{"compound": "Si15C12N4", "space_group": "I-43m", "method": "DFT (r2SCAN)", "unit cell volume (62 atoms) [Å³]": 643.6}
{"compound": "monoclinic Sc3CsO2N2", "space_group": "P21/m, No. 11", "method": "r2SCAN+rVV10", "unit cell volume [Å³]": 509.1, "number of formula units Z": 4}
{"compound": "cubic perovskite HgCsF3", "method": "DFT (r2SCAN)", "unit cell volume [Å³]": 97.68, "number of formula units Z": 1, "volume per atom [Å³]": 19.54}
{"compound": "orthorhombic SnMgO2F2", "space_group": "Pmma, No. 51", "method": "DFT (r2SCAN)", "unit cell volume [Å³]": 559.2, "number of formula units Z": 8, "volume per atom [Å³]": 11.65}
{"compound": "TaNbSe5", "space_group": "P2/m", "method": "DFT (r2SCAN)", "unit cell volume (14 atoms) [Å³]": 404.8}
{"compound": "tetragonal Fe-Pt-In compound FePt12In3", "space_group": "P4/mmm, No. 123", "method": "DFT-PBEsol", "unit cell volume [Å³]": 248.5, "number of atoms in the cell": 16}
{"compound": "orthorhombic tin lead germanide (SnPbGe2)", "space_group": "Pmc21, No. 26", "method": "PBEsol+SOC", "unit cell volume [Å³]": 242.0, "number of formula units Z": 2}
{"compound": "trigonal rubidium strontium plutonium chloride (RbSrPuCl6)", "space_group": "P-31c, No. 163", "method": "r2SCAN+U", "unit cell volume [Å³]": 653.4, "number of atoms in the cell": 18}
{"compound": "Mg2NiS2O6F8", "space_group": "C2/m", "method": "r2SCAN+rVV10", "unit cell volume (38 atoms) [Å³]": 468.2}
{"compound": "rhombohedral AuNa3Po2", "space_group": "R-3c, No. 167", "method": "r2SCAN+rVV10", "unit cell volume (hexagonal axes) [Å³]": 1167, "number of formula units Z": 6, "volume per atom [Å³]": 32.41}
{"compound": "rhombohedral yttrium hafnium carbide (YHfC2)", "space_group": "R-3m, No. 166", "method": "DFT (LDA)", "unit cell volume (hexagonal axes, 12 atoms) [Å³]": 162.3}
{"compound": "orthorhombic PbAgO2Cl", "space_group": "Cmcm, No. 63", "method": "hybrid DFT (HSE06)", "unit cell volume (20 atoms) [Å³]": 389.2}
{"compound": "cubic Sc3BSn", "space_group": "Pm-3m, No. 221", "method": "DFT-PBEsol", "unit cell volume [Å³]": 97.62, "number of atoms in the cell": 5, "volume per atom [Å³]": 19.52}
{"compound": "cubic strontium tantalum oxide (Sr3Ta4O12)", "space_group": "Im-3, No. 204", "method": "DFT (r2SCAN)", "unit cell volume (Z = 2) [Å³]": 509.6}
{"compound": "orthorhombic thallium cerium zinc telluride (TlCeZnTe3)", "space_group": "Cmcm, No. 63", "method": "r2SCAN+rVV10", "unit cell volume (24 atoms) [Å³]": 797.8, "volume per atom [Å³]": 33.24}
{"compound": "cubic hafnium tin oxide (Hf3SnO8)", "space_group": "P-43m, No. 215", "method": "SevenNet-l3i5 (machine-learned potential)", "unit cell volume (12 atoms) [Å³]": 135.5, "volume per atom [Å³]": 11.29}
{"compound": "L12 Rh3Nb", "method": "CHGNet 0.3.0 (machine-learned potential)", "unit cell volume (Z = 1) [Å³]": 59.72}
{"compound": "rhombohedral SrGe2Si2O7", "space_group": "R-3, No. 148", "method": "DFT (r2SCAN)", "unit cell volume (hexagonal axes, Z = 3) [Å³]": 512.6, "volume per atom [Å³]": 14.24}
{"compound": "U2Pt2Sn", "space_group": "P42/mnm", "method": "DFT (r2SCAN)", "unit cell volume (Z = 4) [Å³]": 451.0}
{"compound": "Rb3Mo2N5", "space_group": "R-3c", "method": "hybrid DFT (HSE06)", "unit cell volume (hexagonal axes, Z = 18) [Å³]": 3928}
{"compound": "Na2In3BrCl4", "space_group": "C2/m", "method": "DFT-PBEsol", "unit cell volume [Å³]": 551.7, "number of formula units Z": 2}
{"compound": "orthorhombic C2Cl4N3P", "space_group": "Cmcm, No. 63", "method": "DFT (LDA)", "unit cell volume [Å³]": 709.4, "number of formula units Z": 4}
{"compound": "rhombohedral magnesium zinc tin oxide (Mg3ZnSn2O8)", "space_group": "R-3m, No. 166", "method": "DFT-PBEsol", "unit cell volume (hexagonal axes, 42 atoms) [Å³]": 476.8}
{"compound": "CsCl-type NH4Cl", "space_group": "P-43m, No. 215", "method": "BLYP", "unit cell volume (6 atoms) [Å³]": 62.16}